Calculated properties

Within r²SCAN, the (10-11) surface of MgZr2N [R-3m] (ending in half a plane of Mg over Zr) is found to have a specific surface energy of 1.72 J m-2. The (301) surface of CoNi8 [I4/mmm] (ending in CoNi8 over CoNi8) was studied in r²SCAN, where its direction-averaged surface stress (tensile positive) equals 2.2 N/m. Na₃Sc₂PaS₆ (sodium scandium protactinium sulfide) [No. 12] was studied in r²SCAN, where its Sc 3d contribution to N(EF) in states per eV per Sc atom equals 1.17, its Pa 6d contribution to N(EF) in states per eV per Pa atom equals 0.42, its Pa 5f contribution to N(EF) in states per eV per Pa atom equals 1.75 and its S 3p contribution to N(EF) in states per eV per S atom equals 0.046. LaPdCd₂ intermetallic [No. 63] was studied in r²SCAN, where its λ_dip (reflectance) equals 720 nm and its R_min at the reflectivity dip equals 51 %. Within r²SCAN, CuNiSeS [No. 160] is found to have a Cu 3d contribution to N(EF) in states per eV per Cu atom of 0.42, a Ni 3d contribution to N(EF) in states per eV per Ni atom of 1.01, a Se 4p contribution to N(EF) in states per eV per Se atom of 0.59 and a S 3p contribution to N(EF) in states per eV per S atom of 0.61. Within r²SCAN, for the best-conducting or the mean polarisation, 1T-TaSe2 [P-3m1] (remark: above a zero of ε1 at 2.48 eV that is too damped to count) is found to have a first plasmon energy Ep (best-conducting or mean polarisation) of 21.31 eV. AgLiIn₂Se₄ (silver lithium indium selenide) [No. 82] was studied in LDA, where its me* equals 0.10 m_e. Within r²SCAN+rVV10, C₄H₆CdClN₃O₃S [No. 2] is found to have an unsigned quadrupole coupling constant (QCC) of Cl of 12.4 MHz and a Cl NQR frequency ν_NQR (highest line) of 6.42 MHz. Within RPA, on RPBE's structures, the (101̄1) surface of niobium nitride [No. 189] (sites: 2) is found to have an E_ads^RPA(CO) of -1.07 eV. Within r²SCAN, RbCl2F7 [P-1] is found to have an electron effective mass for density of states calculations of 4.2 m_e, a NC (300 K) of 2.2e+20 cm^-3, a splitting between the lowest and second-lowest conduction bands of 0.23 eV, a hole effective mass of 28 m_e, a hole density-of-states effective mass of 19 m_e and a VB effective density of states at 300 K of 2e+21 cm^-3. Within HSE06, B₄As₃P [No. 8] is found to have a calculated energy band gap of 1.74 eV. Within r²SCAN+U and HSE06, GaGeMoO6 [P42nm] is found to have a second-order elastic constant C11 of 331 GPa, a second-order elastic constant C12 of 198 GPa, a second-order elastic constant C13 of 176 GPa, a second-order elastic constant C33 of 485 GPa, a second-order elastic constant C44 of 138 GPa and a second-order elastic constant C66 of 229 GPa.